crystal; space group; functional; remark; formation energy [eV per atom]; experimental value
Ca3SnTe4; Pm-3m; DFT-LDA; -; -1.33; -
rock salt potassium bromide; -; BLYP; -; -1.87; formation enthalpy -94.21 kcal/mol (298 K)
intermetallic YCoZn4; F-43m, no. 216; WC; -; -0.21; -
C6H15Cl3N3Sc; P21/m, no. 11; r²SCAN+rVV10; -; -0.48; -
In4As3Sb; R3m, no. 160; PET-OMat-S (machine-learned potential); -; -0.19; -
CH7ClCuN2O6; Pnma, no. 62; r²SCAN+rVV10; -; -0.51; -
intermetallic Cr3Fe; Cmcm, no. 63; PET-OMat-S (machine-learned potential); -; 0.10; -
Lu2InGaC2O2; P3m1, no. 156; WC; doubtful: it includes the strain energy of another functional's geometry; -1.24; -
intermetallic Ca2Ag3In2; C2/m, no. 12; r²SCAN; -; -0.34; -
Mn2Al5; C2/m; r²SCAN; -; -0.20; -
lithium plutonium selenide (Li2PuSe3); C2/m, no. 12; r²SCAN; -; -1.53; -
praseodymium scandium antimonide (PrScSb); I4/mmm, no. 139; PET-OMat-S (machine-learned potential); -; -0.86; -